Computed values

DFT (PBE) run on CuF6Fe (R-3) finished: largest local moment = 3.29 Bohr magnetons, magnetisation μ_0M = 0.32 T, Fermi-level spin polarization magnitude = 100 %, energy change from FM to the most stable non-FM ordering = 94 meV per magnetic atom
r2SCAN meta-GGA run on BaMn2N2 (I4/mmm) finished: largest local moment = 3.28 Bohr magnetons, magnetisation μ_0M = 0.00 T, energy change from FM to the most stable non-FM ordering = -669.8 meV per magnetic atom
r2SCAN meta-GGA run on Fe2V (I4/mmm) finished: largest local moment = 2.64 Bohr magnetons, magnetisation μ_0M = 1.07 T, Fermi-level spin polarization magnitude = 6 %
r2SCAN meta-GGA run on Mn2O6Ti (P42/mnm) finished: largest local moment = 2.41 Bohr magnetons, magnetisation μ_0M = 0.00 T, energy change from FM to the most stable non-FM ordering = -34 meV per magnetic atom
r2SCAN meta-GGA run on BCeCo4 (P6/mmm) finished: largest local moment = 1.90 Bohr magnetons, magnetisation μ_0M = 0.51 T, Fermi-level spin polarization magnitude = 58 %; vs observed: saturation moment per atom 0.298 μB (BCeCo4 type)
r2SCAN meta-GGA run on CoCu3La2Si4 (P42/nnm) finished: largest local moment = 1.43 Bohr magnetons, magnetisation μ_0M = 0.00 T, Fermi-level spin polarization magnitude = 0.0 %, energy change from FM to the most stable non-FM ordering = -11 meV per magnetic atom
r2SCAN meta-GGA run on Mn2S4Sn (Cmmm) finished: largest local moment = 4.33 Bohr magnetons, magnetisation μ_0M = 0.00 T, energy change from FM to the most stable non-FM ordering = -94 meV per magnetic atom
r2SCAN meta-GGA run on C2CdO6Y (R-3) (remark: the magnetic order is undecided) finished: largest local moment = 0.18 Bohr magnetons, magnetisation μ_0M = 0.05 T, Fermi-level spin polarization magnitude = 55 %, energy change from FM to the most stable non-FM ordering = 0.2 meV per magnetic atom
r2SCAN meta-GGA run on AlCo5Fe2 (I4/mmm) finished: largest local moment = 3.03 Bohr magnetons, magnetisation μ_0M = 1.84 T, Fermi-level spin polarization magnitude = 37 %, energy change from FM to the most stable non-FM ordering = 152.7 meV per magnetic atom
r2SCAN meta-GGA run on AgBa2H6 (Fm-3m) (remark: the magnetic order is undecided) finished: largest local moment = 0.07 Bohr magnetons, magnetisation μ_0M = 0.02 T, Fermi-level spin polarization magnitude = 15 %
r2SCAN meta-GGA run on MnNi2Sc (Fm-3m) finished: largest local moment = 3.91 Bohr magnetons, magnetisation μ_0M = 1.05 T, Fermi-level spin polarization magnitude = 38 %, energy change from FM to the most stable non-FM ordering = 13 meV per magnetic atom
r2SCAN meta-GGA run on RbCo2O4 (P21/m) (remark: the magnetic order is undecided) finished: largest local moment = 0.41 Bohr magnetons, magnetisation μ_0M = 0.13 T, Fermi-level spin polarization magnitude = 100 %, energy change from FM to the most stable non-FM ordering = 0.0 meV per magnetic atom
r2SCAN+U run on FeMnO3 (P-1) finished: largest local moment = 3.88 Bohr magnetons, magnetisation μ_0M = 0.23 T, energy change from FM to the most stable non-FM ordering = -147 meV per magnetic atom
r2SCAN meta-GGA run on CoIr6Os3 (P4/nmm) finished: largest local moment = 2.01 Bohr magnetons, magnetisation μ_0M = 0.20 T, Fermi-level spin polarization magnitude = 10 %, energy change from FM to the most stable non-FM ordering = 1 meV per magnetic atom
r2SCAN meta-GGA run on MnPd3S4 (P-43n) finished: largest local moment = 4.12 Bohr magnetons, magnetisation μ_0M = 0.00 T, Fermi-level spin polarization magnitude = 0.0 %, energy change from FM to the most stable non-FM ordering = -45 meV per magnetic atom
DFT (PBE) run on Bi2ScU (R-3m) finished: largest local moment = 2.51 Bohr magnetons, magnetisation μ_0M = 0.00 T, Fermi-level spin polarization magnitude = 0.0 %, energy change from FM to the most stable non-FM ordering = -10 meV per magnetic atom